Calculated properties

Formula; Symmetry; Theory; Result
Na₈Si₇O₁₈; R3̄c, #167; r2SCAN; "unit cell volume (hexagonal axes) 2198 Å³; number of atoms in the cell 198"
Mg5Rh2; P63/mmc; revTPSS; unit cell volume (28 atoms) 506.2 Å³
CuSc₃O₆; R3, #146; r2SCAN; "unit cell volume (hexagonal axes, Z = 3) 334.2 Å³; volume per atom 11.14 Å³"
Ba₂PtSb₂; C2/m, #12; r²SCAN+rVV10; unit cell volume (20 atoms) 665.8 Å³
NaLiNb₂O₄; P3̄m1, #164; r2SCAN; "unit cell volume 81.60 Å³; number of formula units Z 1"
TiV₂O₇; Pa3̄, #205; r²SCAN+U; unit cell volume (Z = 4) 630.8 Å³
Cs₃AgAu₂Sb₂; C2/m, #12; r²SCAN+rVV10; "unit cell volume 574.1 Å³; number of atoms in the cell 16"
anti-Ruddlesden-Popper Ba₄Bi₂O; -; r²SCAN+rVV10; "unit cell volume 516.9 Å³; number of formula units Z 2"
Ca₆HfO₈; Fm3̄m, #225; HSE06; unit cell volume (Z = 4) 867.6 Å³
RaPdBr₆; R3̄m, #166; PET-MAD-S 1.6 (machine-learned potential); "unit cell volume (hexagonal axes) 771.6 Å³; number of formula units Z 3; volume per atom 32.15 Å³"
SrCuAgGeSSe₃; P1, #1; r2SCAN; unit cell volume (8 atoms) 190.8 Å³
HfV3CN2; Imm2; r²SCAN+SOC; "unit cell volume (Z = 2) 150.1 Å³; volume per atom 10.72 Å³"
Ca₂₄Ti₃SnO₃₂; Pm3̄m, #221; r²SCANh; "unit cell volume 838.2 Å³; number of formula units Z 1; volume per atom 13.97 Å³"
CoNi₂Al₃; P3̄m1, #164; AM05; "unit cell volume (Z = 1) 69.53 Å³; volume per atom 11.59 Å³"
Si₇C; P4̄3m, #215; PBE; unit cell volume (8 atoms) 140.7 Å³
copper gallium ditelluride; I4/mcm, #140; PBEsol; unit cell volume (16 atoms) 358.3 Å³
SrMg₅N₂Sb₂; I4/mmm, #139; HSE06; unit cell volume (20 atoms) 365.0 Å³
L12 LiAl₃; -; r2SCAN; "unit cell volume 64.04 Å³; number of atoms in the cell 4"
Ge₃Si; P3m1, #156; GFN1-xTB (tight binding); "unit cell volume 189.6 Å³; number of formula units Z 2"
PbH4O2BrCl; Cm; HSE06; "unit cell volume 365.0 Å³; number of formula units Z 2"
Ga₂InAs₃; Imm2, #44; PBE; "unit cell volume 307.3 Å³; number of formula units Z 2"
TiTaO4; Cmmm; PET-OMat-S (machine-learned potential); "unit cell volume 137.5 Å³; number of atoms in the cell 12"
In2GaAlP2As2; C2; PBEsol; "unit cell volume 383.0 Å³; number of formula units Z 2"
Hf₅TiZr₂O₂; I4/mmm, #139; r2SCAN; unit cell volume (20 atoms) 354.6 Å³